DFT results

CaRu2Sn2B (space group P4/mmm) by r2SCAN meta-GGA -> average Bader charge of Ca 1.40 e, average Bader charge of Ru -0.49 e, average Bader charge of Sn -0.08 e, average Bader charge of B -0.26 e